Computed values

- C18H14Br4N2O6 (P-1): r2SCAN+rVV10 m_h at 23° to [100] 2.7 m0, hole effective mass along a direction 3° from [1−11] 6.0 m0
- Ba2HfSe4 (P2_1/m): r2SCAN+rVV10 effective hole mass parallel to b 0.46 m0, hole effective mass along a direction 6° from [10−1] 3.2 m0, hole effective mass along a direction 7° from [101] 5.5 m0
- LiHoO2 (P21/c): r2SCAN hole effective mass along a direction 4° from [101] 1.1 m0, effective hole mass parallel to b 1.2 m0, hole effective mass along a direction 3° from [10−1] 21 m0
- MnH2P4O12 (P2_1/c): r2SCAN+U hole effective mass along the a axis 20 m0
- CaFe3Si4O12 (C2): r2SCAN+U hole effective mass along the c axis 12 m0
- Ba2CdS3 (Pnma): r2SCAN+rVV10 hole effective mass along the c axis 0.89 m0, hole effective mass along the a axis 1.4 m0, effective hole mass parallel to b 3.6 m0
- RbGaO2 (I-42d): r2SCAN m_h* (ab plane) 5.1 m0, hole effective mass along the c axis 4.7 m0
- NaIBr (C2/m): r2SCAN+rVV10 effective hole mass parallel to b 0.44 m0, hole effective mass at 30° from the c axis 41 m0